Calculated properties

formula  space group  functional  result
tetragonal YCdCr2O8  I-4m2  r2SCAN+U  convex hull distance ΔE_hull 26 meV per atom; N(E_F) 0.07 per eV per atom; Sommerfeld constant without mass enhancement 1.9 mJ/(mol K²); density 4.56 g cm⁻³
orthorhombic V3CrAl2  Cmmm  DFT (r2SCAN)  convex hull distance ΔE_hull 84 meV per atom; atomization energy per atom 4.29 eV/atom; N(E_F) 0.55 per eV per atom; Sommerfeld constant without mass enhancement 7.86 mJ/(mol K²); density 5.02 g cm⁻³
hexagonal Hf6Ga2Al  P-62m  DFT (r2SCAN)  convex hull distance ΔE_hull 67 meV per atom; atomization energy per atom 5.63 eV/atom; N(E_F) 0.75 per eV per atom; Sommerfeld constant without mass enhancement 16.02 mJ/(mol K²); density 11.42 g cm⁻³; ΔE_f with SOC -0.361 eV/atom
orthorhombic Hf6Zn5Ga  Immm  DFT (r2SCAN)  convex hull distance ΔE_hull 52 meV per atom; atomization energy per atom 4.29 eV/atom; N(E_F) 0.41 per eV per atom; Sommerfeld constant without mass enhancement 11.5 mJ/(mol K²); density 11.46 g cm⁻³; ΔE_f with SOC -0.261 eV/atom